Calculations on triclinic Cs₂In₂(Te₄O₁₀)(TeO₃)₂ [P1̄] (geometry: r2SCAN) with DD-RSH-CAM with spin-orbit coupling yield a calculated minimum direct energy gap of 5.86 eV.
With r²SCAN+rVV10, we obtain for LaCeN2I [P21/m] a cell volume per atom of 24.5 Å^3/atom.
With r2SCAN, we obtain for cubic Mg₃Ti₂Al₁₈ [Fd3̄m] a zero-point volume expansion of 0.78 % of volume, a mean atomic volume Vat (T = 300 K) of 17.39 Å^3/atom, a mass density at 300 K of 2.72 g/cm³, a bulk modulus without zero-point or thermal effects of 87 GPa, an incompressibility at 0 K of 84 GPa and an incompressibility at 300 K of 82 GPa.
With r²SCAN + SOC, we obtain for electrons in Zn2PdO4 [Imma] (remark: The undoped crystal's own electrons and holes change the coefficient by 10 μV/K or more up to 10¹⁸ per cm³ at 300 K, up to 10¹⁹ at 600 K and up to 10²⁰ at 900 K, and the second set's often at heavier doping and lower temperature too. Those values hang on the gap, and on giving electrons and holes the same relaxation time. r2SCAN usually makes a gap too narrow. HSE06 gives these bands a gap of 1.53 eV) a S (900 K, doping 1e+18 cm⁻³) of -133 uV/K, a S (900 K, doping 1e+19 cm⁻³) of -155 uV/K, a S (900 K, doping 1e+20 cm⁻³) of -254 uV/K and a S (900 K, doping 1e+21 cm⁻³) of -160 uV/K.
Calculations on tetragonal MnU₂O₂Se₃ [I4/mmm] with r2SCAN yield a DOS at the Fermi level (SOC included) of 0.34 per eV per atom.
With HSE06, we obtain for Cl on O's site in CaB5O8(OH)·H2O [P21/c] (site 4e at 0.47 0.59 0.74) an ε(+/-) − Ev of 4.64 eV and an Ec − ε(+/-) of 2.69 eV.
Calculations on orthorhombic NaLiCu₂Br₄ [I222] with HSEsol (remark: doubtful: it relaxed to a cell whose proportions differ from the given one's by over 8%; without LO-TO splitting) yield a highest Γ-point phonon frequency of 321 cm⁻¹.
Calculations on the Ag_Au defect in triclinic Au₂Cu₁₃ [P1̄] (1 out of 4) with r2SCAN yield a substitution energy of 0.45 eV.
With HISS, we obtain for the neutral Ptᵢ defect in hexagonal SrLaPt₂P₂ [P6₃/mmc] (48 atoms per supercell) a density of states within about 0.4 eV of the Fermi energy of 0.200 states/eV per atom.
Calculations on wurtz-stannite Cu₂MgSiS₄ with r2SCAN yield an average linear thermal expansion coefficient at 300 K of 9.6 10⁻⁶/K, a mean αL (300–1000 K) of 10.7 10⁻⁶/K, an αL (full QHA, 300 K) of 10.0 10⁻⁶/K, a mode-averaged Grüneisen parameter ⟨γ⟩ at T = 300 K of 1.16, a (∂P/∂T)_V at 300 K of 2.2 MPa/K and a zero-point volume expansion of 0.65 % of volume.
Calculations on Sr3Sc2O5Br2 [I4/mmm] with HSE06 yield a calculated VBM–CBM gap of 5.80 eV.
Calculations on orthorhombic TiNiSi [Pnma] with r²SCAN + SOC (remark: The undoped crystal's own electrons and holes change the coefficient by 10 μV/K or more up to 10²¹ per cm³ at 300 K, up to 10²¹ at 600 K and up to 10²¹ at 900 K, and the second set's often at heavier doping and lower temperature too. Those values, of which some even have their sign reversed, hang on the overlap, and on giving electrons and holes the same relaxation time. HSE06 gives these bands no gap) yield a ratio of a-axis electrical conductivity to relaxation time at 300 K without doping of 15 ×10¹⁸ per Ω m s, a ratio of a-axis electrical conductivity to relaxation time at 600 K without doping of 19 ×10¹⁸ per Ω m s, a ratio of a-axis electrical conductivity to relaxation time at 900 K without doping of 25 ×10¹⁸ per Ω m s, an intrinsic b-axis conductivity normalised by the relaxation time τ at 300 K of 30 ×10¹⁸ per Ω m s, an intrinsic b-axis conductivity normalised by the relaxation time τ at 600 K of 36 ×10¹⁸ per Ω m s and an intrinsic b-axis conductivity normalised by the relaxation time τ at 900 K of 44 ×10¹⁸ per Ω m s.
Calculations on tetragonal Ni₄InSn₆ [I4̄2m] with r2SCAN yield a spectral position of the reflectivity minimum of 520 nm and a reflectance at the dip minimum of 54 %.
With r²SCAN+rVV10, we obtain for glassy As–Se–S (22 at.% As, 49 at.% Se and 29 at.% S) (remark: a learned potential made the glass) a mass per unit volume of 3.68 g/cm³.
With r2SCAN, we obtain for Sc5Ti [Cmmm] (remark: metallic, and in good metals electrons carry most of the heat) a Pugh's ratio B/G of 2.25, a longitudinal wave velocity of 5.51 km s⁻¹, a transverse elastic wave velocity vt of 2.91 km s⁻¹, a Debye velocity of 3.26 km s⁻¹, a Debye temperature θD of 337 K and a κL,min of 0.76 W/(m·K).
With r²SCAN+rVV10, we obtain for monoclinic NaBiSnS₃ [P2₁/m] a Bader partial charge averaged over Na sites of 0.86 e, a Bader partial charge averaged over Bi sites of 1.33 e, a Bader partial charge averaged over Sn sites of 0.98 e and a Bader partial charge averaged over S sites of -1.06 e.